| Compound | Space group | Case | Functional | Result |
|---|---|---|---|---|
| tetragonal LaCu2Au4 | I4/mmm, No. 139 | - | r²SCAN | energy above hull 73 meV/atom; cohesive energy 4.04 eV/atom; states at Fermi level 0.57 per eV per atom; unenhanced Sommerfeld coefficient 9.31 mJ/(mol K²); density 13.5 g/cm³; formation energy with spin-orbit coupling -0.416 eV/atom |
| Ca5Zn2Al | I4/mcm | - | r²SCAN | energy above hull 0.0 meV/atom; cohesive energy 2.33 eV/atom; states at Fermi level 0.70 per eV per atom; unenhanced Sommerfeld coefficient 13.20 mJ/(mol K²); density 2.49 g/cm³ |
| orthorhombic Pt2AlCrO8 | Immm, No. 71 | - | r²SCAN | energy above hull 18 meV/atom; cohesive energy 4.97 eV/atom; states at Fermi level 0.31 per eV per atom; unenhanced Sommerfeld coefficient 8.6 mJ/(mol K²); density 8.27 g/cm³; formation energy with spin-orbit coupling -1.560 eV/atom |
| cubic YHfPtPd | F-43m, No. 216 | - | PBEsol+DMFT | electronic heat capacity coefficient γ 7.584 mJ/(mol K²) |
| hexagonal Mg10Ag3Au3 | P-62m, No. 189 | - | r²SCAN | energy above hull 44 meV/atom; cohesive energy 2.59 eV/atom; states at Fermi level 0.29 per eV per atom; unenhanced Sommerfeld coefficient 11.0 mJ/(mol K²); density 6.21 g/cm³; formation energy with spin-orbit coupling -0.344 eV/atom |
| triclinic W6Mo3Cr3C7N5 | P1, No. 1 | - | PBEsol+DMFT | electronic heat capacity coefficient γ 21.26 mJ/(mol K²) |
| trigonal Li3YbSb2 | P-3m1, No. 164 | - | r²SCAN | energy above hull 0.0 meV/atom; cohesive energy 2.86 eV/atom; states at Fermi level 0.73 per eV per atom; unenhanced Sommerfeld coefficient 10.32 mJ/(mol K²); density 5.66 g/cm³; formation energy with spin-orbit coupling -0.900 eV/atom |
| NbPd2 | Immm | +2% uniaxial strain along [100] | PBEsol+DMFT | electronic heat capacity coefficient γ 4.422 mJ/(mol K²) |
| monoclinic Zr2TiC2 | C2/m, No. 12 | double counting: fixed, bands: pbesol, kelvin: 600 | PBEsol+DMFT at 600 K with a fixed double counting | magnetic ions' share of the states at the poorer edge of the gap by DMFT, taken as 0 if there is no gap or a wide band sets it 0.00 %; electronic heat capacity coefficient by DMFT 5.25 mJ/(mol K²) |
| tetragonal SrVCoP2 | I-4m2, No. 119 | - | PBEsol+DMFT | electronic heat capacity coefficient γ 19.520 mJ/(mol K²) |
| ZrTa2WC4 | - | (11-20)-cut slab, about 8 Å thick, with Nb for the outermost Ta | PBEsol+DMFT | electronic heat capacity coefficient γ 8.040 mJ/(mol K²) |
| triclinic CrSiF6 | P-1, No. 2 | - | r²SCAN+U | isochoric heat capacity (50 K) 26.4 J/(mol K); isochoric heat capacity (100 K) 63.2 J/(mol K); isochoric heat capacity (200 K) 118.4 J/(mol K); isochoric heat capacity (298 K) 150.4 J/(mol K); isochoric heat capacity (600 K) 184.0 J/(mol K); isochoric heat capacity (1000 K) 193.6 J/(mol K) |
| Cd3PCl3 | P-3m1 | - | r²SCAN+rVV10 | isochoric heat capacity (50 K) 74.2 J/(mol K); isochoric heat capacity (100 K) 121.1 J/(mol K); isochoric heat capacity (200 K) 154.7 J/(mol K); isochoric heat capacity (298 K) 164.5 J/(mol K); isochoric heat capacity (600 K) 172.2 J/(mol K); isochoric heat capacity (1000 K) 173.6 J/(mol K) |
| hexagonal molybdenum ditelluride (MoTe2) | P63/mmc, No. 194 | at: M | a learned potential, harmonic, at constant volume, without any electrons' part, on a structure that the potential relaxed and DFT didn't | harmonic heat capacity at 298 K by a learned potential 70.5 J/(mol K) |
| orthorhombic HfCu5Al7 | Imm2, No. 44 | - | r²SCAN | energy above hull 9 meV/atom; cohesive energy 4.23 eV/atom; states at Fermi level 0.22 per eV per atom; unenhanced Sommerfeld coefficient 6.8 mJ/(mol K²); density 6.23 g/cm³; formation energy with spin-orbit coupling -0.310 eV/atom |
| monoclinic Y2NiZn | P21/m, No. 11 | - | r²SCAN | energy above hull 28 meV/atom; cohesive energy 3.94 eV/atom; states at Fermi level 0.84 per eV per atom; unenhanced Sommerfeld coefficient 7.88 mJ/(mol K²); density 5.81 g/cm³ |